Q: What does PBEsol+U give for monoclinic Na5OsO6 [C2/m, #12] (remark: without LO-TO splitting)?
A: The highest optical phonon frequency at Γ is 724 cm⁻¹.

Task: estimate the r²SCAN+U result for MnTiSnO6 [P42nm].
Answer: elastic stiffness constant C11 288 GPa, elastic stiffness constant C12 197 GPa, elastic stiffness constant C13 156 GPa, elastic stiffness constant C33 461 GPa, elastic stiffness constant C44 121 GPa and elastic stiffness constant C66 223 GPa

Task: estimate the r2SCAN result for monoclinic Ca2La3N4 [C2/m, #12].
Answer: shear modulus 48.7 GPa, modulus of elasticity in tension 122 GPa, transverse contraction ratio 0.25, mass density 5.13 g/cc, bulk modulus of elasticity 80.8 GPa and elastic anisotropy index Aᵁ 0.16

Task: estimate the SevenNet-0+D3(BJ) (machine-learned potential) result for tetragonal CsBaBr3 [I4/mcm, #140].
Answer: formation enthalpy -2.28 eV/atom

Q: What does r2SCAN give for tetragonal Ca5Au4Ge [P4/mmm, #123] (remark: metallic, and in good metals electrons carry most of the heat)?
A: The B/G ratio is 2.21, the speed of longitudinal sound waves is 3.42 km/s, the S-wave velocity VS is 1.81 km/s, the Debye velocity is 2.03 km/s, the Debye temperature θD is 211 K and the minimum lattice contribution to the thermal conductivity is 0.48 W/m-K.

Q: What does r2SCAN give for the (110) surface of Ba2ZrTaO6 [Fm-3m] (ending in half a plane of O over Ba2ZrTaO2)?
A: The surface energy γ is 1.49 J m⁻².

Q: What does r²SCAN+rVV10 give for orthorhombic K2MnTe2 [Ibam, #72] (temperature: 300 K)?
A: The median free path ℓ of the phonons that carry heat is 22 nm, the median group speed of heat-conducting phonon modes is 1.4 km/s and the median lifetime of heat-carrying phonons is 12 ps.

Q: What does r²SCAN+U give for monoclinic KNaCe2Br8 [P2/m, #10]?
A: The net magnetization is 0.00 μB/atom.

Task: estimate the PBEsol result for the (11-20) surface of hexagonal Zr4SnC2Sb [P-6m2, #187] (6.7 Å thin film).
Answer: near-Fermi-level density of states (DOS, window half-width ≈ 0.2 eV) 0.617 states/eV per atom

Task: estimate the AM05 result for monoclinic Cu4Zn2SiGeS8 [Pm, #6] (remark: doubtful: it includes the strain energy of another functional's geometry).
Answer: formation enthalpy -0.46 eV/atom

Q: What does r2SCAN give for the (111) surface of Be2C [Fm-3m]?
A: The surface energy γ is 1.52 J m⁻².

Q: What does r2SCAN give for LiCu5Pt6O12 [P2/m]?
A: The mass density is 9.95 g/cc, the energy relative to competing phases is 22 meV per atom and the density of states at the Fermi energy is 0.20 per eV per atom.

Q: What does r²SCAN+U give for triclinic Mn5Cr4O12 [P-1, #2]?
A: The elastic stiffness constant C44 is 81.4 GPa, the elastic stiffness constant C55 is 42.0 GPa, the elastic stiffness constant C66 is 82.3 GPa, the elastic stiffness constant C14 is 3.7 GPa, the elastic stiffness constant C15 is -0.4 GPa and the elastic stiffness constant C16 is -1.9 GPa.

Task: estimate the r²SCAN+rVV10 result for ThPo2I2 [C2/m].
Answer: energy above the convex hull 0.0 meV per atom, cohesive energy (E_coh) 3.88 eV/atom, mass density 7.29 g/cc and formation energy E_f calculated with spin–orbit coupling (SOC) -1.003 eV/atom

Q: What does r2SCAN give for cubic Ba3CaNi [Pm-3m, #221]?
A: The volume-normalised absorption cross-section of a small spherical particle in water over 400–700 nm is 38 μm²/μm³ and the volume-normalised absorption cross-section of a small spherical particle in water over 700–1350 nm is 7.9 μm²/μm³.

Q: What does rev-vdW-DF2 give for a 2D form of trigonal PtSSe [P-3m1, #164] (thickness of 2 layers)?
A: The energy of cleavage is 0.46 J m⁻².

Task: estimate the r²SCAN+rVV10 result for glassy B57C25N18 (mass density 1.877 g cm⁻³) (remark: a learned potential made the glass; this method failed its lab check; its conductivities tend to be low).
Answer: Allen–Feldman thermal conductivity κAF at T = 600 K 1.87 W/m-K

Task: estimate the r2SCAN result for tetragonal Rh4Zn3Ge [P4/mmm, #123].
Answer: elastic stiffness constant C11 339 GPa, elastic stiffness constant C12 125 GPa, elastic stiffness constant C13 155 GPa, elastic stiffness constant C33 299 GPa, elastic stiffness constant C44 103 GPa and elastic stiffness constant C66 73.2 GPa

Task: estimate the HSE06 with spin–orbit coupling result for electrons in PbSe3 [P21/m].
Answer: thermoelectric power at 600 K and a carrier density of 1e+18 cm⁻³ -57 μV/K, thermoelectric power at 600 K and a carrier density of 1e+19 cm⁻³ -299 μV/K, thermoelectric power at 600 K and a carrier density of 1e+20 cm⁻³ -156 μV/K and thermoelectric power at 600 K and a carrier density of 1e+21 cm⁻³ -76 μV/K

Task: estimate the r2SCAN result for orthorhombic Cu2HgSiSe4 [Pmn21, #31].
Answer: Fröhlich α for holes 0.60 and electron polaron coupling constant α 0.25

Q: What does PBEsol give for triclinic La2IrAgZn [P-1, #2]?
A: The near-Fermi-level density of states (DOS, window half-width ≈ 0.4 eV) is 0.703 states/eV per atom.

Task: estimate the r2SCAN result for the (110) surface of tetragonal LiBTe2 [I-42d, #122].
Answer: surface energy γ 0.26 J m⁻²

Task: estimate the r²SCAN+rVV10 result for C6H6N4O3Pb [P21/c].
Answer: average electron effective mass 6.90 m_e

Task: estimate the r2SCAN result for AgBiIn4S8 [R3m].
Answer: ⟨ε∞⟩ 7.64